Computed values

DFT-r2SCAN run on monoclinic MgIrO₄ in #14 finished: TD-DFT optical penetration depth δp at λ = 30.4 nm = 15.1 nm, TD-DFT optical penetration depth δp at λ = 58.4 nm = 6.7 nm, TD-DFT reflectivity R at λ = 30.4 nm = 1.12 %, TD-DFT reflectivity R at λ = 58.4 nm = 13.2 %